First-principles data

crystal	space group	functional	magnon speed by linear response [km/s]
La2MnP2F2	P-4m2	r2SCAN linear response	18.1